{"formula": "Co1 Lu1", "sg": "I4₁/amd", "xc": "r²SCAN", "spin polarisation of a current along its best direction [%]": 10, "largest altermagnetic splitting [eV]": 1.99, "mean altermagnetic splitting [eV]": 0.289, "lead of the best altermagnetic order over the best other [meV per magnetic atom]": 36.0}